DFT results

compound	space group	functional	stiffness matrix element C44 [GPa]	stiffness matrix element C55 [GPa]	stiffness matrix element C66 [GPa]	stiffness matrix element C15 [GPa]	stiffness matrix element C25 [GPa]	stiffness matrix element C35 [GPa]
C7H14CuN4S2	P21, monoclinic	r2SCAN+rVV10	6.4	7.9	7.2	-2.5	0.1	4.7